crystal; space group; functional; remark; result
Zn₂SnGeAs₄; I-4, No. 82; r2SCAN; -; "electric field gradient Vzz at Sn -0.36 ×10²¹ V/m²; ηQ(Sn) 0.00; electric field gradient Vzz at Ge 0.41 ×10²¹ V/m²; ηQ(Ge) 0.00; size of the Ge NMR quadrupolar coupling CQ 1.93 MHz; maximum germanium nuclear quadrupole resonance (NQR) frequency 0.322 MHz"
Rb₃YF₆; Fm-3m, No. 225; r²SCAN shifted to the HSE06 gap; -; "direct absorption onset at α = 10 μm⁻¹ 9.12 eV; α at 589 nm (direct transitions only) 0.00 per μm; theoretical maximum power conversion efficiency of a 0.5 μm thick solar cell from direct absorption 0.0 %"
La₂Fe₂Si₂N; C2/m, No. 12; r2SCAN; -; maximum ρλ over the transport axes 55.4 ×10⁻¹⁶ Ω m²
amorphous AlCaSiON (28 at.% Al, 8.5 at.% Ca, 5.9 at.% Si, 47.8 at.% O and 9.8 at.% N); -; r²SCAN+rVV10; a learned potential made the glass; mass density (ρ) 2.97 g/cm³